r2SCAN gives AgIn₄Y₅ [P4/mmm] an energy above hull of 18 meV/atom, a cohesive energy of 3.86 eV/atom, a states at Fermi level of 0.60 per eV per atom, an unenhanced Sommerfeld coefficient of 14.2 mJ/(mol K²) and a density of 6.47 g/cm³.

r2SCAN gives half-Heusler TiIrSb [F-43m] an isochoric heat capacity (50 K) of 17.4 J/(mol K), an isochoric heat capacity (100 K) of 44.1 J/(mol K), an isochoric heat capacity (200 K) of 64.2 J/(mol K), an isochoric heat capacity (298 K) of 69.6 J/(mol K), an isochoric heat capacity (600 K) of 73.5 J/(mol K) and an isochoric heat capacity (1000 K) of 74.4 J/(mol K).

r2SCAN predicts that CaSi₆Y₂ [P6/mmm] has an energy above hull of 93 meV/atom, a cohesive energy of 4.74 eV/atom, a states at Fermi level of 0.49 per eV per atom, an unenhanced Sommerfeld coefficient of 10.53 mJ/(mol K²) and a density of 3.67 g/cm³.

PBEsol predicts that PdIn2 [Fm-3m] has a lowest optical phonon at the zone centre (negative if imaginary) of 131.2 cm⁻¹, a mean linear thermal expansion coefficient at 300 K of 13.46 10⁻⁶/K, a mean Grüneisen parameter at 300 K of 1.941, a heat capacity at constant pressure at 300 K of 75.30 J/(mol K) and an entropy at 298.15 K of 126.99 J/(mol K).